Al$_{2}$NP (No. 8); PET-OMat-S (machine-learned potential); volume per atom: 15.0 Å³/atom
U$_{4}$CoPt$_{3}$Sn$_{2}$ (No. 38); rVV10 (remark: doubtful); density of states N(E) averaged over approximately E$_{F}$ ± 0.4 eV: 2.015 states/eV per atom; near-E$_{F}$ spin polarization: 64.63 %; maximum local spin moment: 1.897 μ_B
Ag$_{2}$Al$_{2}$Te$_{3}$Se(110) (No. 5), Se-terminated, with Al beneath and, on the other side, Ag-terminated, with Te beneath; r2SCAN+rVV10; average surface energy: 0.45 J m-2; mean direction-averaged surface stress (tensile positive): 0.0 N/m
NaEu(C$_{2}$O$_{4}$)(SO$_{3}$)·3H$_{2}$O (No. 2); r2SCAN+rVV10; convex hull distance ΔE$_{hull}$: 64 meV atom⁻¹; cohesive energy E$_{c}$: 4.61 eV per atom; volumetric mass density: 2.98 g/cm^3
Bi$_{3}$AsSe$_{3}$(001) (No. 11), BiSe-terminated, with Se beneath, from the bulk band edges; r2SCAN+rVV10; surface electron affinity χ: 4.44 eV
Ta$_{3}$Nb$_{4}$CN$_{6}$ (No. 156), arsenic-on-nitrogen substitution (site 1 of 6), As doping level: 16.7%; HSE06; density of states N(E) averaged over approximately E$_{F}$ ± 0.4 eV: 0.200 states/eV per atom
LaCeGeSi (Amm2); r2SCAN; N_3p(E$_{F}$) of Si in states/(eV·Si atom): 0.18
Rh$_{2}$SnBi (No. 14); r2SCAN; Rh–Sn nearest-neighbor distance: 2.64 angstrom; Rh–Bi nearest-neighbor distance: 2.68 angstrom
GaAl$_{3}$P$_{2}$Sb$_{2}$ (No. 115), +2% [001] uniaxial strain, lateral dimensions fixed; HSE06; calculated direct band gap: 1.508 eV
Lu$_{2}$TiO$_{5}$ (No. 62); r2SCAN; main component V$_{zz}$ of the EFG tensor at Ti: -4.89 ×10²¹ V/m²; Ti quadrupolar asymmetry parameter η$_{Q}$: 0.13; magnitude of C$_{Q}$(Ti): 29.2 MHz; highest nuclear quadrupole resonance frequency of titanium: 6.24 MHz
MgSe$_{0.5}$Te$_{0.5}$ (No. 186), random solid solution; HSE06; calculated E$_{gap}$: 3.08 eV
Ba$_{4}$Bi$_{3}$InO$_{12}$ (No. 229); r2SCAN; mean Bader basin volume V$_{Bader}$ of Ba: 23.8 Å3; mean Bader basin volume V$_{Bader}$ of Bi: 13.2 Å3; mean Bader basin volume V$_{Bader}$ of In: 11.3 Å3; mean Bader basin volume V$_{Bader}$ of O: 14.4 Å3